At the r2SCAN level, W₂Re₃Co₃B₄ [Pm] shows a unit-cell volume (12 atoms) of 125.9 Å³ and a volume per atom of 10.49 Å³.
At the PBEsol level, AcRhC [P42/mmc] shows a unit cell volume (6 atoms) of 118.9 Å³.
At the PET-OMat-S (machine-learned potential) level, Co₃NiSi₈ [Pm3̄m] shows a cell volume (12 atoms) of 154.1 Å³.
At the r2SCAN level, La₃Ni₂Ga₄ [C2/m] shows a cell volume V (18 atoms) of 392.0 Å³.
At the PBEsol level, Ti₂CuB₂ [Cmmm] shows a cell volume of 105.7 Å³ and a number of atoms in the cell of 10.
According to r2SCAN, Sr₃PO₄N [Cc] has a unit-cell volume (Z = 4) of 512.6 Å³ and a volume per atom of 14.24 Å³.
According to SevenNet-0 (machine-learned potential), TaCo₂Ru [P4/mmm] has a cell volume of 52.24 Å³ and a number of atoms in the cell of 4.
At the r2SCAN+U level, MgNiPuO6 [C2/c] shows a conventional cell volume of 406.8 Å³ and a number of formula units Z of 4.